DFT results

formula, symmetry, functional, result
CaRh2TeO6, "R3, #146", r2SCAN with spin–orbit coupling, SOC-induced valence-band spin splitting 56 meV; energy separation of the spin-split conduction bands 44 meV
LaPdGe3, "I4mm, #107", DFT (r2SCAN), bulk modulus B 96 GPa